orthorhombic ordered In<sub>0.5</sub>Ga<sub>0.5</sub>N (space group No. 26), temp. 300 K by r2SCAN -> 50% thermal conductivity accumulation frequency 80 cm^-1, 90% thermal conductivity accumulation frequency 187 cm^-1
orthorhombic ZnAuCaBa (space group No. 38) by r2SCAN -> single-crystal elastic constant C11 55.6 GPa, single-crystal elastic constant C12 24.5 GPa, single-crystal elastic constant C13 27.3 GPa, single-crystal elastic constant C22 42.6 GPa, single-crystal elastic constant C23 24.4 GPa, single-crystal elastic constant C33 31.0 GPa
monoclinic BaMgSe<sub>2</sub>O<sub>6</sub> (space group No. 14) by r2SCAN+rVV10 -> E<sub>ST</sub>(h⁺) 0.621 eV, self-trapped hole level depth 1.65 eV
spinel Sc<sub>2</sub>CdSe<sub>4</sub> by r2SCAN+rVV10 -> density-of-states mass of conduction electrons 0.24 m₀, N<sub>C</sub> (300 K) 3e+18 cm^-3, energy separation between the two lowest conduction bands 0.73 eV, hole effective mass 0.71 m₀, DOS effective mass m*<sub>DOS</sub> (holes) 1.8 m₀, effective density of states for holes at room temperature 6e+19 cm^-3
tetragonal NbTiPbBaO<sub>6</sub> (space group No. 139) by r2SCAN -> calculated VBM–CBM gap 0.00 eV
triclinic GaHgCl<sub>4</sub> (space group No. 2) by B3PW91 -> calculated VBM–CBM gap 4.27 eV
monoclinic AlZnSr (space group No. 12) by r2SCAN -> mean Bader charge on strontium atoms 1.30 e, mean Bader charge on zinc atoms -0.97 e, mean Bader charge on aluminum atoms -0.33 e
Ta2Ir2SnGe (space group Pm) by r2SCAN -> average volume per atom 18.8 Å^3/atom
orthorhombic CuSrBaO<sub>3</sub> (space group No. 44) by r2SCAN+U -> modulus of rigidity (G) 49 GPa, Young's modulus E 126 GPa
rhombohedral Al<sub>6</sub>Si<sub>5</sub> (space group No. 167) by revPBE0 -> calculated VBM–CBM gap 1.65 eV
hexagonal yttrium diboride (10-10) covered by tetragonal tin(101) by r2SCAN+rVV10 -> work of interfacial separation 2.21 J m⁻², shortest interfacial contact distance 2.27 Å, work function difference (Sn minus YB<sub>2</sub>) -0.714 eV
orthorhombic Ca<sub>2</sub>Sr<sub>10</sub>Ba (space group No. 69) by r2SCAN -> average volume per atom 58.1 Å^3/atom
21R-SiC (space group R3m), at 6 GPa by r2SCAN -> a-axis lattice constant 3.052 Å, unit-cell parameter c 52.41 Å, mass per unit volume 3.307 g/cm³, avg. NN distance r<sub>NN</sub> 1.869 Å, min. C–1NN distance 1.868 Å, longest C bond length in the first coordination shell 1.877 Å [experimental value: SiC (21R (ccchcch stacking), R3m) at ambient pressure: a = 3.073, c = 52.78 Å (hexagonal axes); SiC (6H, P63mc) at ambient pressure: density 3.21 g/cm³ (calculated from cell, X-ray)]
rhombohedral Mo<sub>2</sub>CrC<sub>2</sub> (space group No. 166), at the lattice parameters of VMo<sub>2</sub>C<sub>2</sub> by PBEsol -> total magnetic moment per atom 0.21 μB per atom
orthorhombic ZrCuNaSe<sub>3</sub> (space group No. 62) by r2SCAN -> energy above the hull (EAH) 0.0 meV per atom, E<sub>coh</sub> per atom 4.29 eV per atom, mass per unit volume 5.10 g/cm³
a-Al<sub>0.77</sub>La<sub>0.23</sub>O<sub>1.02</sub>N<sub>0.32</sub> by r2SCAN+rVV10 (remark: a learned potential made the glass) -> average Born effective charge of Al 2.62 e, average Born effective charge of La 3.98 e, average Born effective charge of N -2.38 e, average Born effective charge of O -2.12 e